DFT results

formula & space group & system & method & remark & result \\
\hline
Rb4GaCl5 & I4 & - & r2SCAN+SOC & - & r²SCAN bandgap including SOC 4.28 eV \\
MgTiAu$_4$ & Cmmm & - & PET-OMAD-S (machine-learned potential) & - & volume per atom 16.7 A^3/atom \\
W(110) [Im$\bar{3}$m] deposited on BaB$_2$Se$_6$(001) [Cmce] & - & - & r2SCAN+rVV10 & this method failed a lab check: work of separation & interface separation energy 2.30 J m⁻² \\
FeCoPd$_6$ & P4/mmm & - & PBEsol+DMFT & - & largest paramagnetic-state d-shell local moment at long times 3.003 Bohr magnetons; largest unscreened (instantaneous) d-shell local moment 3.114 Bohr magnetons \\
LiCa2NiN2 & P42/mnm & double counting: fixed, bands: r2scan, kelvin: 600 & r2SCAN+DMFT at 600 K with a fixed double counting & - & minimum of the magnetic-ion character at the VBM and at the CBM (DMFT, 0 if gapless or if the gap is set by a wide band) 47 % \\
Zn2SiS4 & I-42d & - & PBEsol & - & directional harmonic mean hole mass ⟨1/m$_h$*⟩⁻¹ 1.487 m_0 \\
CdVO$_3$ & Pnma & j: 0.1, double counting: following, bands: pbesol, kelvin: 600 & PBEsol+DMFT at 600 K with J = 0.1 eV, paramagnetic & - & DMFT-calculated electronic gap of the paramagnet 1.0 eV; largest screened local moment along one axis from paramagnetic DMFT 0.92 Bohr magnetons; largest instantaneous local magnetic moment along one axis from DMFT 1.49 Bohr magnetons \\
melt-quenched amorphous Nb$_{28.57}$O$_{71.43}$ & - & Bi incorporated on the Nb site, site-averaged, E$_F$ at the VBM, relative to rhombohedral Bi and bcc Nb & r2SCAN & the same calculation in HSE06 failed its lab check; a learned potential made the glass & ΔH$_f$ of the defect, charge state +1 6.43 eV; ΔH$_f$ of the defect, charge state 0 7.35 eV; ΔH$_f$ of the defect, charge state -1 9.15 eV; ΔH$_f$ of the defect, charge state -2 9.75 eV; ΔH$_f$ of the defect, charge state -3 12.98 eV \\